First-principles data

Task: estimate the DFT-r2SCAN result for Hf4FeCo [I422] (remark: metallic, and in good metals electrons carry most of the heat).
Answer: ratio of bulk to shear moduli (K/G) 3.23, longitudinal acoustic velocity 3.78 km s⁻¹, S-wave velocity VS 1.77 km s⁻¹, average acoustic velocity 1.99 km s⁻¹, Debye temperature (ΘD) 226 K and minimum lattice thermal conductivity κ_min 0.59 W/mK